Simulation summary

## Ti2Rh2Au (P4/mbm)
r2SCAN meta-GGA results
mean interband ε2 from 800 to 2500 nm: 42